First-principles data

Ca2Al2Se5 in P-3m1, neutral Ca vacancy, 36-atom cell; DFT (LDA); cell spin magnetic moment: 0.000 Bohr magnetons; largest atomic spin magnetic moment: 0.000 Bohr magnetons
MgCd2O3 in Cc, at 300 K; DFT-r2SCAN; phonon frequency below which 50% of the heat is carried: 44 1/cm; phonon frequency below which 90% of the heat is carried: 105 1/cm
Rb₂K₂ZnBi₂ in R3̄m, #166, with the lattice vectors of Cs₂K₂ZnBi₂; PET-OMat-S (machine-learned potential); Hill shear modulus: 4.91 GPa; Hill-averaged Young's modulus: 12.24 GPa; C11: 15.49 GPa; C12: 4.51 GPa; C13: 2.69 GPa; C33: 22.19 GPa
film of HfRu(100) [Pm3̄m] on NiSi₃P₄(100) [I4̄2m]; r2SCAN+rVV10 (remark: this method failed a lab check: work of separation); work per unit area to separate the interface into two free surfaces: 3.66 J m-2
YScInAl in P4mm, #99; DFT-r2SCAN; formation enthalpy: -0.49 eV per atom
Cr₃Rh₄Ir in I4/mmm, #139; DFT-r2SCAN; rigidity modulus: 142 GPa; tensile modulus: 349 GPa; Poisson's ratio ν: 0.23; ρ_calc: 11.6 g/cc; inverse volume compressibility: 216 GPa; A_U: 0.47
K₂PdS₂(100) slab in Pbam, #55, d_slab = 13.6 Å; HISS; surface EA: 2.64 eV
GaCmTeO6 in P-31c; r2SCAN shifted to the HSE06 gap; lowest photon energy with direct absorption coefficient α_dir ≥ 1 μm⁻¹: 4.73 eV; theoretical energy difference ΔE (absorption onset minus band gap): 0.15 eV; lowest photon energy with direct absorption coefficient α_dir ≥ 10 μm⁻¹: 5.53 eV; direct absorption coefficient at 589 nm: 0.00 per μm; ideal solar cell efficiency for a 0.5 μm thick absorber with direct absorption only: 0.0 %
ZnGa₂Se₄ in P4̄2m, #111, T = 600 K; DFT-r2SCAN; phonon frequency below which 50% of the heat is carried: 48 1/cm; phonon frequency below which 90% of the heat is carried: 93 1/cm
K₈CaTe₆ in I4̄2m, #121; r2SCAN+rVV10; imaginary part of the dielectric constant due to interband transitions at 3 eV: 0.09; imaginary part of the dielectric constant due to interband transitions at 5 eV: 6.4
PtSbSe in P3m1; DFT-r2SCAN; average volume per atom: 22.1 Å3/atom
Ba₂MnUO₆ in Fm3̄m, #225; r2SCAN+U; energy above the convex hull: 0.0 meV atom⁻¹; ρ_calc: 7.22 g/cc
LiAl₄O₅(OH)₃ in Pm, #6; DFT-r2SCAN; average volume per atom: 7.6 Å3/atom
Ca₂RhIr₃ in R3̄m, #166; DFT-r2SCAN; average Bader volume of Ca: 12.2 Å^3; average Bader volume of Rh: 18.9 Å^3; average Bader volume of Ir: 21.0 Å^3
Fm-3m Rh2P(111) on C2/c GdNbO4(22-1); r2SCAN+rVV10 (remark: this method failed a lab check: work of separation); work per unit area to separate the interface into two free surfaces: 1.10 J m-2
Sr4La3Ge13 in Cmcm; DFT-r2SCAN; ρ_calc: 5.64 g/cc; energy relative to competing phases: 41 meV atom⁻¹; crystal binding energy relative to isolated atoms: 4.11 eV per atom; D(E_F): 0.37 per eV per atom